Calculations on LiCoS2 in P-3m1 (carriers: holes) with a model fitted to full electron-phonon transport (PBEsol, on bands fitted to HSE06's) yield a peak directionally averaged thermoelectric power factor for holes, predicted by a model fit to full matrix elements of 67 μW/(cm K²).